First-principles data

formula	space group	functional	remark	enthalpy of mixing ΔH_mix from the P2/c end members KAgCdSe2 and KAgCdS2 [meV atom⁻¹]
K2Ag2Cd2Se3S	P1	HSE06	doubtful: it includes the strain energy of another functional's geometry	1.045